ZnInNO [Pmc2_1]; vdW-DF3-opt1; volume of the unit cell (8 atoms) 110.1 Å³
Li2ZrCoCu2Al3 [Amm2]; PBEsol; volume of the unit cell 257.7 Å³; number of atoms in the cell 18
KGe3AsP2 [Pnma]; r2SCAN+rVV10; volume of the unit cell (28 atoms) 677.3 Å³
Cu8Mg16In7WSe32 [P1]; r2SCAN+rVV10; volume of the unit cell (64 atoms) 1599 Å³
RbHgF2Br [P2_1/m]; PET-MAD-S 1.6 (machine-learned potential); volume of the unit cell 255.8 Å³; number of formula units Z 2; volume per atom 25.58 Å³
GeReF8 [Amm2]; r2SCAN+rVV10; volume of the unit cell 239.4 Å³; number of formula units Z 2
Cu2HgIn2S5 [Cm]; BEEF-vdW; volume of the unit cell 467.0 Å³; number of atoms in the cell 20
Hf2Zr2S5O [Cm]; r²SCAN; volume of the unit cell 375.2 Å³; number of atoms in the cell 20
HfOSe [P2_13]; r²SCAN; volume of the unit cell (Z = 4) 195.0 Å³; volume per atom 16.25 Å³
Ge2Si3C3Sn2 [P3m1]; rev-vdW-DF2; volume of the unit cell 164.4 Å³; number of atoms in the cell 10
SiSn [Pmma]; PBEsol; volume of the unit cell 108.4 Å³; number of formula units Z 2
AlB2-type ZrB2 [P6/mmm]; PBEsol; volume of the unit cell (Z = 1) 30.27 Å³
arsenopyrite-type RhSb2; PET-OMat-S (machine-learned potential); volume of the unit cell 270.5 Å³; number of atoms in the cell 12
Ca2Hf7O16 [P-31m]; r²SCAN; volume of the unit cell (Z = 1) 306.8 Å³
ScY2AlN4 [I-4]; PBEsol; volume of the unit cell 237.0 Å³; number of atoms in the cell 16; volume per atom 14.81 Å³
La3Te4 [I-43d]; vdW-DF-cx; volume of the unit cell (Z = 4) 873.0 Å³
PbY2ZrO6 [C2]; r²SCAN; volume of the unit cell (Z = 2) 283.8 Å³
PuMgAsN [R-3m]; r²SCAN; volume of the unit cell (hexagonal axes) 450.7 Å³; number of formula units Z 6
Sr2Y2Cu2SeSTe4 [Amm2]; r²SCAN; volume of the unit cell 652.2 Å³; number of atoms in the cell 24
Ca2Pd2CuGe3 [Pm]; PBEsol; volume of the unit cell (Z = 1) 150.8 Å³
ThFeIr2 [P4/mmm]; r²SCAN; volume of the unit cell 70.88 Å³; number of atoms in the cell 4; volume per atom 17.72 Å³
In2Al3P4Sb [R3m]; r²SCAN; volume of the unit cell (hexagonal axes, 30 atoms) 727.6 Å³
TiNb5N6 [Cmmm]; r²SCAN; volume of the unit cell 253.3 Å³; number of atoms in the cell 24
2H-Si; PBEsol; volume of the unit cell (4 atoms) 80.07 Å³